Calculated properties

DFT-r2SCAN predicts that C4 Ca5 S1 (Cm) has a net spin moment of 0.0 μB/atom.